Computed values

When Ca2Pt6B (Fm-3m) is calculated with phonons alone in r2SCAN, at 300 K, the electronic mean free path ℓ at T = 300 K calculated with r²SCAN is 13.8 nm.

When Ta8InC4 (C2/m) is calculated with phonons alone in r2SCAN, at 300 K, the electronic mean free path ℓ at T = 300 K calculated with r²SCAN is 3.7 nm.